r²SCAN gives HoCo6Ge6 (P6/mmm) a unscreened plasma energy of free electrons of 2.20 eV, a lowest plasmon of 19.19 eV, a sunlight absorbed by an opaque piece of 47 %, a daylight through a 10 nm film of 26 % and a mean interband ε2 from 800 to 2500 nm of 43. r²SCAN gives Ca2Rh3Si5 (C2/c) a unscreened plasma energy of free electrons of 2.10 eV, a least unscreened plasma energy over polarisations of 1.84 eV, a lowest plasmon of 17.71 eV, a sunlight absorbed by an opaque piece of 47 %, a daylight through a 10 nm film of 32 % and a width of hyperbolic range of 0.00 eV. r²SCAN predicts that Sc2HfNi3 (Cmmm) has a unscreened plasma energy of free electrons of 5.36 eV, a least unscreened plasma energy over polarisations of 4.71 eV, a lowest plasmon of 13.59 eV, a sunlight absorbed by an opaque piece of 42 %, a daylight through a 10 nm film of 42 % and a width of hyperbolic range of 0.00 eV. r2SCAN+rVV10 predicts that La3Ge3Cl2 (C2/m) has a unscreened plasma energy of free electrons of 1.86 eV, a least unscreened plasma energy over polarisations of 0.64 eV, a lowest plasmon of 11.75 eV, a sunlight absorbed by an opaque piece of 62 %, a daylight through a 10 nm film of 37 % and a width of hyperbolic range of 0.00 eV. r²SCAN predicts that Mg3Au4 (I4/mmm) has a unscreened plasma energy of free electrons of 7.65 eV, a least unscreened plasma energy over polarisations of 7.47 eV, a plasmonic quality −ε1/ε2 at 633 nm of 1.8, a sunlight absorbed by an opaque piece of 17 %, a daylight through a 10 nm film of 27 % and a width of hyperbolic range of 0.00 eV. r²SCAN predicts that Pd5SnBi (P4/mmm) has a unscreened plasma energy of free electrons of 4.19 eV, a plasmonic quality −ε1/ε2 at 633 nm of 0.45, a sunlight absorbed by an opaque piece of 37 %, a daylight through a 10 nm film of 25 %, a width of hyperbolic range of 0.00 eV and a mean interband ε2 from 800 to 2500 nm of 42. r²SCAN predicts that CaNiGeSi2 (I4mm) has a unscreened plasma energy of free electrons of 4.57 eV, a least unscreened plasma energy over polarisations of 3.75 eV, a lowest plasmon of 16.37 eV, a sunlight absorbed by an opaque piece of 41 %, a daylight through a 10 nm film of 21 % and a width of hyperbolic range of 0.00 eV. r²SCAN predicts that Cu15InAl4 (P4/mmm) has a unscreened plasma energy of free electrons of 8.11 eV, a least unscreened plasma energy over polarisations of 7.48 eV, a lowest plasmon of 15.28 eV, a plasmonic quality −ε1/ε2 at 633 nm of 3.3, a sunlight absorbed by an opaque piece of 21 % and a daylight through a 10 nm film of 47 %. r²SCAN predicts that MgNi4Ga8 (I4/mmm) has a unscreened plasma energy of free electrons of 4.71 eV, a least unscreened plasma energy over polarisations of 4.02 eV, a lowest plasmon of 15.33 eV, a plasmonic quality −ε1/ε2 at 633 nm of 0.25, a sunlight absorbed by an opaque piece of 37 % and a daylight through a 10 nm film of 24 %. r²SCAN gives PtInSi (P4/nmm) a unscreened plasma energy of free electrons of 6.41 eV, a least unscreened plasma energy over polarisations of 5.25 eV, a lowest plasmon of 16.05 eV, a plasmonic quality −ε1/ε2 at 633 nm of 0.37, a sunlight absorbed by an opaque piece of 35 % and a daylight through a 10 nm film of 38 %. r²SCAN gives Pd8Ge2As (Immm) a unscreened plasma energy of free electrons of 3.64 eV, a least unscreened plasma energy over polarisations of 3.37 eV, a plasmonic quality −ε1/ε2 at 633 nm of 0.40, a sunlight absorbed by an opaque piece of 38 %, a daylight through a 10 nm film of 25 % and a width of hyperbolic range of 0.00 eV. r²SCAN gives BaPd6As2 (P4/mmm) a unscreened plasma energy of free electrons of 3.35 eV, a least unscreened plasma energy over polarisations of 2.76 eV, a lowest plasmon of 20.00 eV, a plasmonic quality −ε1/ε2 at 633 nm of 0.28, a sunlight absorbed by an opaque piece of 40 % and a daylight through a 10 nm film of 25 %. r²SCAN predicts that Pd5Bi (Cmme) has a unscreened plasma energy of free electrons of 3.82 eV, a least unscreened plasma energy over polarisations of 3.57 eV, a plasmonic quality −ε1/ε2 at 633 nm of 0.45, a sunlight absorbed by an opaque piece of 34 %, a daylight through a 10 nm film of 23 % and a width of hyperbolic range of 0.00 eV. r2SCAN+rVV10 predicts that RuBi4 (P4/nbm) has a unscreened plasma energy of free electrons of 3.56 eV, a least unscreened plasma energy over polarisations of 3.05 eV, a lowest plasmon of 16.17 eV, a sunlight absorbed by an opaque piece of 40 %, a daylight through a 10 nm film of 15 % and a width of hyperbolic range of 0.00 eV. r²SCAN gives La2RhAu3Al4 (P-4m2) a unscreened plasma energy of free electrons of 4.16 eV, a least unscreened plasma energy over polarisations of 2.49 eV, a lowest plasmon of 12.48 eV, a plasmonic quality −ε1/ε2 at 633 nm of 0.26, a sunlight absorbed by an opaque piece of 39 % and a daylight through a 10 nm film of 31 %. r²SCAN gives Ca6Zn5Ga (Cmmm) a unscreened plasma energy of free electrons of 4.95 eV, a least unscreened plasma energy over polarisations of 4.83 eV, a lowest plasmon of 11.65 eV, a plasmonic quality −ε1/ε2 at 633 nm of 0.34, a sunlight absorbed by an opaque piece of 30 % and a daylight through a 10 nm film of 36 %.